First-principles data

Calculations on Rh(001) on Sc₂Si₂O₇(111) (thortveitite type) with r²SCAN+rVV10 yield an interfacial separation of 1.69 Å.
Calculations on RuAl(110) on Al-terminated LiAlO₂(101) (γ-LiAlO2 type) with r²SCAN+rVV10 yield an interfacial separation of 1.57 Å.
Calculations on TiN(001) on LaAlO₃(101̄0) (rhombohedral perovskite type) with r²SCAN+rVV10 yield an interfacial separation of 2.01 Å.
With r²SCAN+rVV10, we obtain for Ir(001) on ScN(001) (rock salt type) an interfacial separation of 2.29 Å.
Calculations on Cu₃Au(111) on AlF₃(011̄2) (rhombohedral trifluoride type) with r²SCAN+rVV10 yield an interfacial separation of 2.16 Å.
Calculations on Y(0001) on MoN(101̄1) (δ-MoN type) with r²SCAN+rVV10 yield an interfacial separation of 1.74 Å.
Calculations on Cu(111) on Li₂O(110) (antifluorite type) with r²SCAN+rVV10 yield an interfacial separation of 2.17 Å.
Calculations on Cu(001) on La₂SiO₅(1̄01) (X1 oxyorthosilicate type) with r²SCAN+rVV10 yield an interfacial separation of 1.83 Å.
With r²SCAN+rVV10, we obtain for Ni(111) on ZrO₂(100) (polar orthorhombic hafnia structure) an interfacial separation of 1.57 Å.
Calculations on In(101) on LiYF4(101) (scheelite structure) with r²SCAN+rVV10 yield an interfacial separation of 2.52 Å.
With r²SCAN+rVV10, we obtain for Pd(001) on SrO(001) (rock salt type) an interfacial separation of 2.51 Å.
Calculations on Ta(110) on W₂C(111) (ζ-Fe2N type) with r²SCAN+rVV10 yield an interfacial separation of 1.72 Å.